r2SCAN+rVV10, harmonic run on Ir2SnY2 in No. 15 finished: phonon cutoff frequency from r2SCAN = 204 cm-1, vib. entropy (298 K, r2SCAN) = 203.5 J/(mol K), largest imaginary phonon frequency (r2SCAN, given as negative, 0 if none) = 0 cm-1, RMS displacement of Sn along one axis at 0 K (r2SCAN) = 0.0349 Å, tin phonon band centre ω_av (r2SCAN) = 141 cm-1, Sn-sublattice mean force constant at the r2SCAN level = 154 N/m
r2SCAN+rVV10, harmonic run on Cu2HgSnTe3S in Cm finished: phonon cutoff frequency from r2SCAN = 302 cm-1, vib. entropy (298 K, r2SCAN) = 343.2 J/(mol K), largest imaginary phonon frequency (r2SCAN, given as negative, 0 if none) = 0 cm-1, RMS displacement of Te along one axis at 0 K (r2SCAN) = 0.0404 Å, tellurium phonon band centre ω_av (r2SCAN) = 114 cm-1, Te-sublattice mean force constant at the r2SCAN level = 117 N/m
r2SCAN+rVV10, harmonic run on Pt3Te8 in R-3 finished: phonon cutoff frequency from r2SCAN = 164 cm-1, vib. entropy (298 K, r2SCAN) = 484 J/(mol K), largest imaginary phonon frequency (r2SCAN, given as negative, 0 if none) = 0 cm-1, RMS displacement of Te along one axis at 0 K (r2SCAN) = 0.0382 Å, tellurium phonon band centre ω_av (r2SCAN) = 106 cm-1, Te-sublattice mean force constant at the r2SCAN level = 94 N/m
r2SCAN+rVV10, harmonic run on Sc4SiTe3 in No. 13 finished: phonon cutoff frequency from r2SCAN = 348 cm-1, vib. entropy (298 K, r2SCAN) = 272.8 J/(mol K), largest imaginary phonon frequency (r2SCAN, given as negative, 0 if none) = 0 cm-1, RMS displacement of Te along one axis at 0 K (r2SCAN) = 0.0375 Å, tellurium phonon band centre ω_av (r2SCAN) = 110 cm-1, Te-sublattice mean force constant at the r2SCAN level = 107 N/m
r2SCAN+rVV10, harmonic run on Ag4Zn2Zr3 in No. 66 finished: phonon cutoff frequency from r2SCAN = 237 cm-1, vib. entropy (298 K, r2SCAN) = 331.2 J/(mol K), largest imaginary phonon frequency (r2SCAN, given as negative, 0 if none) = 0 cm-1, square root of the one-axis MSD of zinc atoms at 0 K from vdW-corrected r²SCAN = 0.0446 Å, zinc phonon band centre ω_av (r2SCAN) = 145 cm-1, Zn-sublattice mean force constant at the r2SCAN level = 88 N/m
r2SCAN+rVV10, harmonic run on InSbTe3 in No. 160 finished: phonon cutoff frequency from r2SCAN = 170 cm-1, vib. entropy (298 K, r2SCAN) = 242.0 J/(mol K), largest imaginary phonon frequency (r2SCAN, given as negative, 0 if none) = 0 cm-1, antimony phonon band centre ω_av (r2SCAN) = 91 cm-1, Sb-sublattice mean force constant at the r2SCAN level = 70 N/m
r2SCAN+rVV10, harmonic run on La3Si2Zn in No. 62 finished: phonon cutoff frequency from r2SCAN = 278 cm-1, vib. entropy (298 K, r2SCAN) = 229.2 J/(mol K), largest imaginary phonon frequency (r2SCAN, given as negative, 0 if none) = 0 cm-1, square root of the one-axis MSD of zinc atoms at 0 K from vdW-corrected r²SCAN = 0.0477 Å, zinc phonon band centre ω_av (r2SCAN) = 137 cm-1, Zn-sublattice mean force constant at the r2SCAN level = 85 N/m
r2SCAN+rVV10, harmonic run on Ca3MgTe4 in No. 65 finished: phonon cutoff frequency from r2SCAN = 241 cm-1, vib. entropy (298 K, r2SCAN) = 322.4 J/(mol K), largest imaginary phonon frequency (r2SCAN, given as negative, 0 if none) = 0 cm-1, RMS displacement of Te along one axis at 0 K (r2SCAN) = 0.0406 Å, tellurium phonon band centre ω_av (r2SCAN) = 92 cm-1, Te-sublattice mean force constant at the r2SCAN level = 74 N/m
r2SCAN+rVV10, harmonic run on InSb4Te7 in No. 164 finished: phonon cutoff frequency from r2SCAN = 172 cm-1, vib. entropy (298 K, r2SCAN) = 584 J/(mol K), largest imaginary phonon frequency (r2SCAN, given as negative, 0 if none) = 0 cm-1, RMS displacement of Te along one axis at 0 K (r2SCAN) = 0.0415 Å, tellurium phonon band centre ω_av (r2SCAN) = 88 cm-1, Te-sublattice mean force constant at the r2SCAN level = 63 N/m
r2SCAN+rVV10, harmonic run on GeIn4Sb2Te in No. 121 finished: phonon cutoff frequency from r2SCAN = 236 cm-1, vib. entropy (298 K, r2SCAN) = 348.0 J/(mol K), largest imaginary phonon frequency (r2SCAN, given as negative, 0 if none) = 0 cm-1, RMS displacement of Te along one axis at 0 K (r2SCAN) = 0.041 Å, tellurium phonon band centre ω_av (r2SCAN) = 101 cm-1, Te-sublattice mean force constant at the r2SCAN level = 87 N/m
r2SCAN+rVV10, harmonic run on Ag4BaTe3 in No. 123 finished: phonon cutoff frequency from r2SCAN = 145 cm-1, vib. entropy (298 K, r2SCAN) = 430.4 J/(mol K), largest imaginary phonon frequency (r2SCAN, given as negative, 0 if none) = 0 cm-1, RMS displacement of Te along one axis at 0 K (r2SCAN) = 0.0455 Å, tellurium phonon band centre ω_av (r2SCAN) = 95 cm-1, Te-sublattice mean force constant at the r2SCAN level = 80 N/m
r2SCAN+rVV10, harmonic run on BaSnSb2 in I4/mcm finished: phonon cutoff frequency from r2SCAN = 177 cm-1, vib. entropy (298 K, r2SCAN) = 186.4 J/(mol K), largest imaginary phonon frequency (r2SCAN, given as negative, 0 if none) = 0 cm-1, RMS displacement of Sn along one axis at 0 K (r2SCAN) = 0.0409 Å, tin phonon band centre ω_av (r2SCAN) = 116 cm-1, Sn-sublattice mean force constant at the r2SCAN level = 113 N/m
r2SCAN+rVV10, harmonic run on I2SeY2 in No. 166 finished: phonon cutoff frequency from r2SCAN = 231 cm-1, vib. entropy (298 K, r2SCAN) = 207.5 J/(mol K), largest imaginary phonon frequency from dispersion-corrected r2SCAN (given as negative, 0 if none) = 0 cm-1
r2SCAN+rVV10, harmonic run on ordered Mg0.25Cd0.75Te in No. 215 finished: phonon cutoff frequency from r2SCAN = 262 cm-1, vib. entropy (298 K, r2SCAN) = 90.2 J/(mol K), largest imaginary phonon frequency (r2SCAN, given as negative, 0 if none) = 0 cm-1, RMS displacement of Te along one axis at 0 K (r2SCAN) = 0.0433 Å, tellurium phonon band centre ω_av (r2SCAN) = 104 cm-1, Te-sublattice mean force constant at the r2SCAN level = 102 N/m
r2SCAN+rVV10, harmonic run on AsHgSbSn3 in No. 11 finished: phonon cutoff frequency from r2SCAN = 150 cm-1, vib. entropy (298 K, r2SCAN) = 298.2 J/(mol K), largest imaginary phonon frequency (r2SCAN, given as negative, 0 if none) = 0 cm-1, RMS displacement of Sn along one axis at 0 K (r2SCAN) = 0.0461 Å, tin phonon band centre ω_av (r2SCAN) = 83 cm-1, Sn-sublattice mean force constant at the r2SCAN level = 56 N/m
r2SCAN+rVV10, harmonic run on Rh2ScTe2Tm in No. 122 finished: phonon cutoff frequency from r2SCAN = 246 cm-1, vib. entropy (298 K, r2SCAN) = 213.0 J/(mol K), largest imaginary phonon frequency (r2SCAN, given as negative, 0 if none) = 0 cm-1, RMS displacement of Te along one axis at 0 K (r2SCAN) = 0.0327 Å, tellurium phonon band centre ω_av (r2SCAN) = 139 cm-1, Te-sublattice mean force constant at the r2SCAN level = 157 N/m